formula & system & functional & remark & metastable (-/2-) thermodynamic transition level above the valence band edge [eV] \\
\hline
m-HfO2 & Ba_Hf-La_Hf pair & r2SCAN meta-GGA & the host may rearrange around Ba_Hf–La_Hf(-1) & 0.92 \\